HfV2O6 (P42/mnm) by r²SCAN+U => total spin moment 2.00 μB per formula unit
CoRhAl6 (R3m) by DFT (PBEsol) (remark: another spin order may be lower) => M<sub>tot</sub> per f.u. 1.33 Bohr magnetons
monoclinic CaK<sub>3</sub>Mn<sub>4</sub>O<sub>16</sub>SrY<sub>3</sub> (Cm) by r2SCAN meta-GGA => net moment per formula unit 6.00 μB
hexagonal B<sub>4</sub>MoOs (P-6m2) by DFT (PBE) => magnetic moment per formula unit 0.00 μB
Mg7Mn5O12 (P3m1) by r²SCAN+U => magnetic moment per formula unit 0.00 μB
trigonal F<sub>3</sub>H<sub>2</sub>K (P3<sub>1</sub>21) by r²SCAN+rVV10 => total magnetic moment 0.00 μB/formula unit
tetragonal AgBa<sub>2</sub>InO<sub>4</sub> (P4/mmm) by r2SCAN meta-GGA => net moment per formula unit 0.00 μB
hexagonal FeTi (P6<sub>3</sub>/mmc) by r2SCAN meta-GGA => total magnetic moment 1.15 μB/formula unit
tetragonal Pd<sub>5</sub>SeZn (P4/mmm) by r2SCAN meta-GGA => net moment per formula unit 0.00 μB
monoclinic FeMg<sub>2</sub>N<sub>6</sub>Ti<sub>3</sub> (P2<sub>1</sub>/m) by r2SCAN meta-GGA => total spin moment 0.00 μB/formula unit
orthorhombic Cd<sub>2</sub>CoHgTe<sub>4</sub> (Pmm2) by N12 => net magnetic moment 0.00 μB per formula unit
monoclinic CdMnTe<sub>2</sub> (Cm) by HSE03 => net moment per formula unit 0.00 μB
SrYNiO4 (I4mm) by r2SCAN meta-GGA => net magnetic moment 0.00 μB per formula unit
monoclinic As<sub>4</sub>CrMo (P2) by DFT-LDA => magnetic moment 0.00 μB per formula unit
cubic GaPd<sub>2</sub>Zr (Fm-3m) by r2SCAN meta-GGA => magnetic moment 0.00 μB per formula unit
tetragonal O<sub>5</sub>SiSr<sub>3</sub> (P4/ncc) by r2SCAN meta-GGA => net moment per formula unit 0.00 μB